* ZnCdTe2 (P3m1, No. 156): PBEsol cell volume V (8 atoms) 248.6 Å³, volume per atom 31.07 Å³
* PtPdS4 (C2/m): rVV10 cell volume V (12 atoms) 224.0 Å³
* Zr2Te (Cmcm): PET-OMat-S (machine-learned potential) cell volume V 268.4 Å³, number of formula units Z 4
* Mg4SSeTe2 (P-42m, No. 111): LDA cell volume V 220.6 Å³, number of formula units Z 1, volume per atom 27.58 Å³
* CuIn2O4 (Fd-3m): r2SCAN cell volume V 710.6 Å³, number of atoms in the cell 56, volume per atom 12.69 Å³
* LiAg7Hf4P8O32 (P1, No. 1): r²SCANh cell volume V 728.5 Å³, number of atoms in the cell 52
* Ga4MoVTa (I-4m2, No. 119): PBEsol cell volume V (14 atoms) 208.5 Å³
* AuAgO2 (Cmcm, No. 63): vdW-DF2 cell volume V 271.3 Å³, number of formula units Z 4
* Mn4Sc4Si7 (I4/mmm, No. 139): r2SCAN cell volume V (60 atoms) 897.0 Å³, volume per atom 14.95 Å³
* Zr5O3 (P2_1, No. 4): r2SCAN cell volume V 970.9 Å³, number of formula units Z 8
* Li2MoO3(TeO3) (P21/c): r²SCAN0 cell volume V 479.6 Å³, number of formula units Z 4
* Ba3ZrSn2O9 (P4/mmm): PBEsol cell volume V (Z = 1) 213.2 Å³
* Ni2SrAs2 (P4/nmm, No. 129): r2SCAN cell volume V 172.0 Å³, number of formula units Z 2
* fluorite-type Sn2Pt: r2SCAN cell volume V (Z = 4) 273.2 Å³, volume per atom 22.76 Å³
* Co2NiTe4 (Fd-3m, No. 227): PET-OMat-S (machine-learned potential) cell volume V (Z = 8) 1188 Å³
* InAl3N4 (Cmmm, No. 65): PET-OMat-S+D3(BJ) (machine-learned potential) cell volume V 150.2 Å³, number of atoms in the cell 16
* Ru7Cu (Fm-3m): MACE-MPA-0 (machine-learned potential) cell volume V (Z = 4) 440.3 Å³, volume per atom 13.76 Å³
* rock-salt silicon carbide: PBE+D3(BJ) cell volume V (Z = 4) 65.28 Å³
* AlPt5Sc (P4/mmm, No. 123): r2SCAN cell volume V (Z = 1) 112.1 Å³
* GaIn4As3Bi2 (R3m): PET-MAD-S 1.6 (machine-learned potential) cell volume V (hexagonal axes, 30 atoms) 928.5 Å³, volume per atom 30.95 Å³
* VCO3 (R-3c): r²SCAN+U cell volume V (hexagonal axes) 294.3 Å³, number of atoms in the cell 30
* AlGa2ScO6 (R3, No. 146): PBEsol cell volume V (hexagonal axes, Z = 3) 295.6 Å³, volume per atom 9.852 Å³
* Mg3SiO5 (P4/nmm, No. 129): rigid-ion Morse (force field) cell volume V 192.7 Å³, number of formula units Z 2
* AlIn2N2As (Imm2, No. 44): SevenNet-0 (machine-learned potential) cell volume V (Z = 2) 214.0 Å³
* PtMoS4 (P-6m2, No. 187): GFN1-xTB (tight binding) (remark: doubtful: it relaxed to a cell whose proportions differ from the given one's by over 8%) cell volume V 103.0 Å³, number of formula units Z 1, volume per atom 17.16 Å³
* ZB gallium arsenide: r²SCAN+rVV10 cell volume V 179.9 Å³, number of formula units Z 4
* NbNa2PO6 (R32, No. 155): MACE-MPA-0+D3(BJ) (machine-learned potential) cell volume V (hexagonal axes) 424.3 Å³, number of formula units Z 3, volume per atom 14.14 Å³
* NpMnLiO6 (P4_2nm, No. 102): r2SCAN cell volume V 196.4 Å³, number of formula units Z 2, volume per atom 10.91 Å³
* Ti2ZrPb3O9 (Pmm2, No. 25): r2SCAN cell volume V (15 atoms) 204.1 Å³, volume per atom 13.61 Å³
* gillespite (FeBaSi4O10): optB86b-vdW cell volume V (64 atoms) 924.2 Å³
* AcFeSi (P4/nmm): r²SCAN+rVV10 cell volume V 133.4 Å³, number of formula units Z 2
* C54 titanium disilicide (Fddd, No. 70): PET-MAD-S 1.6 (machine-learned potential) cell volume V (24 atoms) 332.5 Å³